Calculated properties

| compound | symmetry | method | result |
|---|---|---|---|
| GaAlO3 | P2/m | SevenNet-0+D3(BJ) (machine-learned potential) | cell volume V (10 atoms) 134.6 Å³ |
| Ca2SbH | P4/nmm | WC | cell volume V (8 atoms) 177.6 Å³ |
| VRuO4 | Cmmm | DFT-PBEsol | cell volume V (Z = 2) 118.8 Å³ |
| SnAgAu4 | C2/m | DFT-PBEsol | cell volume V 213.6 Å³; number of atoms in the cell 12 |
| AgP2BiSe6 | P2_1 | DFT-PBE | cell volume V 588.4 Å³; number of formula units Z 2; volume per atom 29.42 Å³ |
| LiRu2W | Fm-3m | revTPSS | cell volume V 215.2 Å³; number of atoms in the cell 16; volume per atom 13.45 Å³ |
| silica | Cc | non-SCC DFTB (tight binding) | cell volume V (Z = 8) 343.3 Å³; volume per atom 14.30 Å³ |
| LiAu3Ga | P21/m | DFT (r2SCAN) | cell volume V 160.4 Å³; number of formula units Z 2; volume per atom 16.04 Å³ |
| NiPtPd2Fe4 | C2/m | EAM (force field) | cell volume V (16 atoms) 202.9 Å³; volume per atom 12.68 Å³ |
| HgZnAg2Pd4 | P4/mmm | PET-MAD-S 1.6 (machine-learned potential) | cell volume V 128.1 Å³; number of atoms in the cell 8 |
| Al6Rh2Co3Pt | Amm2 | DFT-PBEsol | cell volume V (24 atoms) 299.4 Å³; volume per atom 12.48 Å³ |
| BiSb3SeSTe4 | Cm | PBE+D3(BJ) | cell volume V (20 atoms) 593.9 Å³; volume per atom 29.70 Å³ |